{"compound": "hexagonal Li3P(0001)/orthorhombic GeS(100) interface", "method": "r2SCAN+rVV10 with HSE06 band edges", "valence offset (film less substrate) [eV]": -0.154, "conduction offset (film less substrate) [eV]": -0.558}
{"compound": "tetragonal BaSrTi2O6(100) [perovskite (110)]/zinc-blende AlSb(110) interface", "method": "r2SCAN+rVV10 with HSE06 band edges", "valence offset (film less substrate) [eV]": -3.08, "conduction offset (film less substrate) [eV]": -1.33}
{"compound": "cubic CdSe(110)/rock-salt KI(110) interface", "method": "r2SCAN+rVV10 with HSE06 band edges", "valence offset (film less substrate) [eV]": 0.55, "conduction offset (film less substrate) [eV]": -2.77}
{"compound": "rhombohedral RbDyO2(10-14)/monoclinic InTaO4(110) interface", "method": "r2SCAN+rVV10 with HSE06 band edges", "remark": "4f levels left out", "valence offset (film less substrate) [eV]": 1.43, "conduction offset (film less substrate) [eV]": 1.11}
{"compound": "orthorhombic Sc2Se3(001)/cubic ZnSe(110) interface", "method": "r2SCAN+rVV10 with HSE06 band edges", "valence offset (film less substrate) [eV]": 0.23, "conduction offset (film less substrate) [eV]": -0.86}
{"compound": "half-Heusler YPtSb(110)/rock-salt KH(100) interface", "method": "r2SCAN+rVV10 with HSE06 band edges", "valence offset (film less substrate) [eV]": 3.88, "conduction offset (film less substrate) [eV]": 0.0198}
{"compound": "rhombohedral CaCN2(11-20)/cubic InP(110) interface", "method": "r2SCAN+rVV10 with HSE06 band edges", "valence offset (film less substrate) [eV]": -1.15, "conduction offset (film less substrate) [eV]": 2.32}
{"compound": "tetragonal CuAlSe2(110)/cubic Ge(110) interface", "method": "r2SCAN+rVV10 with HSE06 band edges", "remark": "not checked against measurements", "valence offset (film less substrate) [eV]": -1.34, "conduction offset (film less substrate) [eV]": 0.29}